formula; symmetry; case; theory; remark; result; observed
tetragonal TiNi6Ge; P4/mmm, tetragonal; -; hybrid DFT (HSE06); -; calculated band gap 0.00 eV; -
rhombohedral Sc6IrO12; R-3, rhombohedral; -; r2SCAN and HSE06; -; "electronic permittivity 5.24; ionic permittivity 19.1; refractive index 2.29; birefringence 0.061; reflectance below the gap 0.154; electronic polarisability 30.0 Å³ per formula unit"; -
monoclinic Li3LuCl6; C2, monoclinic; -; DFT (r2SCAN); -; net magnetic moment 0.00 μB per atom; -
tetragonal Sc5Se4S; I4/m, tetragonal; -; DFT (r2SCAN); -; "electrons per atom (filled shells, Sc 3d) 2.0; band centre from the Fermi level (filled shells, Sc 3d) -3.28 eV; electrons per atom (filled shells, Se 4p) 4.8; band centre from the Fermi level (filled shells, Se 4p) -5.15 eV; electrons per atom (filled shells, S 3p) 4.7; band centre from the Fermi level (filled shells, S 3p) -5.95 eV"; -
tetragonal Ba2ZrO4 (001) on tetragonal SnO2 (110); -; -; r2SCAN+rVV10; -; "work of separation 1.04 J/m²; shortest distance across 1.95 Å; interface dipole -2.57 eV"; -
2H-MoS2; P63/mmc; S on Mo's site; DD-RSH-CAM; -; "transition level above valence band (0/-1) 0.78 eV; transition level below conduction band (0/-1) 0.69 eV"; -
ZrCo3B; Pm-3m; -; DFT (r2SCAN); -; largest spin moment within a sphere 0.78 μB; -
AlxGa1−xN (x = 0.625)/AlxGa1−xN (x = 0.0625) interface on a (0001) Al0.0625Ga0.9375N substrate; -; -; HSE06 + SOC; -; "electron barrier from the first layer into the second -0.657 eV; calculated first layer's gap 4.340 eV; calculated second layer's gap 3.355 eV"; -
LaZr9O20; P1; -; DFT (r2SCAN); -; "elastic constant (C44) 49.2 GPa; elastic constant (C55) 98.1 GPa; elastic constant (C66) 93.6 GPa; elastic constant (C14) 15.3 GPa; elastic constant (C15) 5.7 GPa; elastic constant (C16) 15.3 GPa"; -
tetragonal Ni6AlAs; P4/mmm, tetragonal; -; DFT (r2SCAN); -; resistivity times mean free path along worst axis 39.7 ×10⁻¹⁶ Ω m²; -
CrB-type ZrAl; Cmcm, orthorhombic; -; r2SCAN+rVV10; -; "ratio of the second-greatest to the greatest of the three principal plasma energies 0.58; share of sunlight that a flat surface absorbs 48 %; transmittance of daylight through a film 10 nm thick 30 %; plasmonic quality −ε1/ε2 at 1550 nm 0.41; reflectance at 1550 nm 67 %; contrast of the reflectance between polarisations at 1550 nm 26 points"; -
trigonal Cd6S2SeTe3; P3m1, trigonal; -; DFT (PBEsol); -; volume 29.6 Å³ per atom; -
monoclinic C5H7N9; Pc, monoclinic; -; r2SCAN+rVV10 shifted to the HSE06 gap; -; "onset of direct absorption at 1 per μm 4.96 eV; calculated onset above band gap 0.21 eV; onset of direct absorption at 10 per μm 5.20 eV; direct absorption at 589 nm 0.00 per μm; efficiency of an ideal solar cell 0.5 μm thick by direct absorption 0.0 %"; -
tetragonal Mg4Bi2O; I4/mmm, tetragonal; -; hybrid DFT (HSE06); -; lowest optical phonon at the zone centre (negative if imaginary) 64.99 cm⁻¹; -
orthorhombic LaNi5Ge2; Immm, orthorhombic; -; DFT (r2SCAN); -; "plasma frequency 2.95 eV; rms Fermi velocity 2.85 ×10⁵ m/s; resistivity times mean free path 17.9 ×10⁻¹⁶ Ω m²; lowest plasma frequency 2.61 eV; highest plasma frequency 3.22 eV; resistivity times mean free path along best axis 15.7 ×10⁻¹⁶ Ω m²"; -
monoclinic SrCrN2; P21/c, monoclinic; -; DFT (r2SCAN); -; volume 14.8 Å³ per atom; -
α-quartz SiO2; -; (C_Si–K_i) defect complex; DFT (r2SCAN); -; "binding energy (positive if they attract) (C_Si(+1) + K_i(+1) → C_Si–K_i(+2)) 0.16 eV; binding energy (positive if they attract) (C_Si(0) + K_i(+1) → C_Si–K_i(+1)) 0.28 eV; binding energy (positive if they attract) (C_Si(0) + K_i(0) → C_Si–K_i(0)) 2.46 eV"; -
rhombohedral Al2Te3; R3, rhombohedral; -; r2SCAN+rVV10; -; "mean Bader basin volume (Al) 9.0 Å³; mean Bader basin volume (Te) 46.7 Å³"; -
t-ZrO2; -; Rh_Zr center; hybrid DFT (HSE06); further charges may be stable; "transition level above valence band (+3/+2) 0.73 eV; transition level below conduction band (+3/+2) 4.99 eV; transition level above valence band (+2/0) 1.65 eV; transition level below conduction band (+2/0) 4.07 eV; transition level above valence band (0/-1) 2.44 eV; transition level below conduction band (0/-1) 3.28 eV"; -
Sc6SeS5; P-3m1; -; DFT (r2SCAN); -; "shear modulus 56 GPa; Young's modulus 142 GPa"; -
monoclinic LuScC3N6; Cm, monoclinic; -; PET-OMat-S (machine-learned potential); without LO-TO splitting; highest zone-center phonon frequency 2105 cm⁻¹; -
trigonal Bi4GeTe7; P-3m1, trigonal; -; optB86b-vdW; -; "density 7.49 g/cm³; energy above competing phases 1 meV/atom"; density = 7.61 g/cm³ (hexagonal)
triclinic FeSi4As4; P1, triclinic; Sn_As center, site 1a at 0.33 0.23 0.77, in the growth that favours it most; r2SCAN with HSE06 band edges; -; formation energy with Fermi level in mid gap 1.53 eV; -
monoclinic RhSeI; P21/m, monoclinic; -; r2SCAN+rVV10; -; "layer ionisation energy 5.42 eV; layer electron affinity 4.19 eV; layer thickness between outermost nuclei 3.17 Å; layer spacing in the crystal 6.22 Å; shortest contact between layers 3.87 Å"; -
hexagonal Zr3IrAu2Al3; P-62m, hexagonal; -; DFT (r2SCAN); -; bulk modulus 153 GPa; -
phenacite-type Ge3N4; -; -; LAK; -; volume 12.7 Å³ per atom; -
rhombohedral PrOF; R-3m, rhombohedral; -; DFT (r2SCAN); -; distance to the next valence band 0.48 eV; -
orthorhombic SrCeCuSeS2; Cmcm, orthorhombic; -; DFT (r2SCAN); -; formation energy -1.88 eV per atom; -
orthorhombic CuAu4Al; Cmmm, orthorhombic; -; DFT (r2SCAN); -; states at the Fermi level 0.30 per eV per atom; -
rhombohedral Mg3TeO6; R-3, rhombohedral; Te_i center, in the growth that favours it most; r2SCAN with HSE06 band edges; further charges may be stable; "formation energy with Fermi level at valence band top (charge +5) -3.12 eV; formation energy with Fermi level at valence band top (charge +4) -3.52 eV; formation energy with Fermi level at valence band top (charge +3) -0.67 eV; formation energy with Fermi level at valence band top (charge +2) 2.37 eV"; -
monoclinic Mg2PdAgGeSb; P21/m, monoclinic; -; r2SCAN+rVV10, for the best-conducting or the mean polarisation; above a zero of ε1 at 1.92 eV that is too damped to count; energy of the lowest plasmon for the best-conducting or the mean polarisation 14.35 eV; -
CuScO3; Pnma; -; r2SCAN+U with independent particles and r2SCAN+U's gap, at long wavelengths; -; "long-wave birefringence by independent particles 0.108; long-wave refractive index by independent particles 3.22"; -